Calculated properties

Compound	Space group	Method	Product of electrical resistivity ρ and carrier mean free path λ [×10⁻¹⁶ Ω m²]	Smallest intraband plasma frequency [eV]	ωp,max [eV]	ρ0λ along the best axis [×10⁻¹⁶ Ω m²]	Worst-axis ρ0λ [×10⁻¹⁶ Ω m²]
Sr4Cu	I4/m	r²SCAN	28.2	2.72	2.95	25.2	30.0